Calculated properties

At the PET-MAD, harmonic, on a structure that the potential relaxed and DFT didn't level, Zn5N3 in P-3m1 shows a wavenumber of the lowest-lying q = 0 optical phonon computed with an ML potential (negative for an unstable mode) of 15 1/cm, a highest Γ-point phonon frequency without LO-TO splitting (machine-learning potential) of 749 1/cm, a minimum phonon frequency over cell-doubling q-points with a machine-learned interatomic potential (negative values denote imaginary frequencies) of -7 1/cm and a MLIP maximum phonon frequency of 750 1/cm.
At the PET-OMat, harmonic, on a structure that the potential relaxed and DFT didn't level, Cs2MnBr4 in P42/nnm shows a wavenumber of the lowest-lying q = 0 optical phonon computed with an ML potential (negative for an unstable mode) of 4 1/cm, a highest Γ-point phonon frequency without LO-TO splitting (machine-learning potential) of 231 1/cm, a minimum phonon frequency over cell-doubling q-points with a machine-learned interatomic potential (negative values denote imaginary frequencies) of -6 1/cm and a MLIP maximum phonon frequency of 232 1/cm.
At the a learned potential, harmonic, on a structure that the potential relaxed and DFT didn't level, ErMgAg in P-62m shows a wavenumber of the lowest-lying q = 0 optical phonon computed with an ML potential (negative for an unstable mode) of 63 1/cm, a highest Γ-point phonon frequency without LO-TO splitting (machine-learning potential) of 250 1/cm, a minimum phonon frequency over cell-doubling q-points with a machine-learned interatomic potential (negative values denote imaginary frequencies) of 41 1/cm, a wavenumber of the largest imaginary mode from a machine-learned force field (written as negative, 0 if absent) of 0 1/cm, a MLIP maximum phonon frequency of 257 1/cm and a mean phonon frequency ⟨ω⟩ (MLIP) of 127 1/cm.